AsB3N2 [P3m1] was studied in GFN1-xTB (tight binding), where its unit cell volume (Z = 1) equals 50.23 Å³ and its volume per atom equals 8.371 Å³.
Within DFT-r2SCAN, PdPtS2Te2 [P2/m] is found to have a unit cell volume of 135.4 Å³ and a number of formula units Z of 1.
Within DFT-r2SCAN, Ag2CuTaTe4 [P-42m] is found to have a unit cell volume (8 atoms) of 247.6 Å³.
Within MACE-MPA-0+D3(BJ) (machine-learned potential), lanthanum lutetium selenide (LaLuSe3) [Pnma] is found to have a cell volume of 528.5 Å³, a number of formula units Z of 4 and a volume per atom of 26.43 Å³.
Sc5ZrPt6 [Immm] was studied in DFT-r2SCAN, where its cell volume (24 atoms) equals 430.8 Å³.
NNb2S2 [P-3m1] was studied in r2SCAN+rVV10, where its unit-cell volume equals 80.10 Å³ and its number of formula units Z equals 1.
As2Ga3InP2 [P-4m2] was studied in PET-OMAD-S (machine-learned potential), where its unit cell volume equals 181.0 Å³ and its number of formula units Z equals 1.
Within DFT (LDA), SiB6 [Pm-3m] is found to have a unit-cell volume of 68.04 Å³ and a number of formula units Z of 1.